LuYBr6 (R-3, No. 148)
functional: r²SCAN+rVV10
net magnetisation: 0.00 μB per formula unit

ReAu3Cu (C2/c, No. 15)
functional: N12
remark: another spin order may be lower
net magnetisation: 1.00 μB per formula unit